Ga1 Pt2 Sr2 (space group C2/m, monoclinic) | r2SCAN+SOC | conventional cell volume: 236.5 Å³ | number of atoms in the cell: 10
Ba1 Ge3 Rh1 (space group Fmm2, orthorhombic) | r²SCAN | unit cell volume (20 atoms): 424.7 Å³ | volume per atom: 21.23 Å³
B2 Fe5 (space group C2/c, monoclinic) | r²SCAN | volume of the conventional unit cell: 273.3 Å³ | number of formula units Z: 4 | volume per atom: 9.760 Å³
SnTiMoSe6 (space group P3m1) | rev-vdW-DF2 | unit cell volume: 203.2 Å³ | number of atoms in the cell: 9
water (H₂O) (space group C222₁, orthorhombic) | LDA | conventional cell volume: 188.7 Å³ | number of formula units Z: 8
La2OS2 (space group P21/c) | r²SCAN | cell volume (20 atoms): 455.8 Å³
Al1 B3 N4 (space group P-4m2, tetragonal) | PET-OMat-S (machine-learned potential) | conventional cell volume (8 atoms): 56.01 Å³ | volume per atom: 7.001 Å³
Cl1 Si1 Y1 (space group P-3m1, trigonal) | r2SCAN+rVV10 | conventional cell volume: 136.5 Å³ | number of formula units Z: 2 | volume per atom: 22.75 Å³
Bi2 Fe1 Mn1 O6 (space group P4/mmm, tetragonal) | SevenNet-0 (machine-learned potential) | unit-cell volume: 122.2 Å³ | number of formula units Z: 1 | volume per atom: 12.22 Å³
Mg5 O2 Te3 (space group I-4m2, tetragonal) | r2SCAN+D4 | volume of the unit cell: 446.1 Å³ | number of formula units Z: 2
Ga2 Se1 Te1 (space group C2/m, monoclinic) | PET-OMAD-S+D3(BJ) (machine-learned potential) | unit cell volume: 818.1 Å³ | number of atoms in the cell: 32
Ag1 Te5 (space group Cmcm, orthorhombic) | r2SCAN+D4 | unit-cell volume: 707.3 Å³ | number of formula units Z: 4